First-principles data

Within r2SCAN meta-GGA, ScAl3N4 (space group No. 31) is found to have a total spin moment per formula unit of 0.00 μB. Within r²SCAN+U, PuS2O9 (space group No. 2) is found to have a net moment of 0.00 μB/formula unit. Cs2Rb2RhO4 (space group No. 8) was studied in HSE06 hybrid DFT (remark: another spin order may be lower), where its total magnetic moment equals 3.00 μB per formula unit. spinel cadmium chromium sulfide was studied in HSE06 hybrid DFT, where its magnetic moment equals 6.00 μB/formula unit. Cd2ZrSnO6 (space group No. 146) was studied in r2SCAN meta-GGA, where its net moment equals 0.00 μB/formula unit. Li5OCl3 (space group No. 123) was studied in r2SCAN meta-GGA, where its total spin moment per formula unit equals 0.00 μB. EuCu9Sn4 (space group No. 140) was studied in r2SCAN meta-GGA, where its net moment equals 6.99 μB/formula unit. GaTiAsO6 (space group Pnc2) was studied in r²SCAN+rVV10, where its total spin moment equals 0.00 μB/formula unit.